DFT results

Formula & Space group & Functional & States at the Fermi level [per eV per atom] \\
\hline
Ti$_2$GaAl$_6$ & C2/m & r²SCAN & 0.34 \\
La2Au7Al3 & P2/m & r²SCAN & 0.44 \\
YCuAuSi$_2$ & I-4m2 & r²SCAN & 0.20 \\
ZrNbTe4 & C2/m & r²SCAN+rVV10 & 0.54 \\
Ni$_3$ZnGa$_3$ & R-3m & r²SCAN & 0.49 \\
Mn2Pd4AlSn & R-3m & r²SCAN & 0.33 \\
Mg$_3$IrPd$_2$ & Cmmm & r²SCAN & 0.23 \\
ZrPd$_6$Si$_4$ & P-6m2 & r²SCAN & 0.47 \\
SrNiGa3 & Cmcm & r²SCAN & 0.31 \\
Ca2MgNi9 & R-3m & r²SCAN & 0.71 \\
Rh$_3$Ge$_2$ & Cmcm & r²SCAN & 0.55 \\
Sc$_6$As$_3$P$_2$Se & C2/m & r²SCAN & 0.18 \\
La$_3$MgRh & C2/m & r²SCAN & 0.86 \\
BaBiSb & Cmcm & r²SCAN+rVV10 & 0.26 \\
Ir$_5$Pt & P4/mmm & r²SCAN & 1.02 \\
MnPd$_5$Zn$_4$ & P4/mmm & r²SCAN & 0.23 \\